PBEsol+U run on fluorite TiO2 (remark: doubtful: it includes the strain energy of another functional's geometry) finished: relative total energy (Pbcn phase taken as zero) = 210.4 meV/atom